Calculated properties

According to r²SCAN+rVV10, the TiTe2–single-layer α-In2Se3 (tetrahedral In down) interface has a unrelaxed work of separation of 0.232 J/m², a spacing of 3.596 Å, a work function of the contact of 4.994 eV and a change of vacuum level on adding the sheet of 1.302 eV.